DFT (LDA) predicts that hexagonal close-packed Re has a min. optical phonon freq. at Γ (imag. as negative) of 99.02 cm⁻¹. DFT-PBEsol predicts that Pb2SnS2Se [P-3m1] has an elastic constant C44 of 50.55 GPa, a polycrystalline Poisson's ratio ν (Hill average) of 0.264, a longitudinal acoustic velocity (polycrystalline average) of 3.732 km/s, a polycrystalline shear wave velocity of 2.113 km/s and a Θ_D (elastic) of 236.5 K.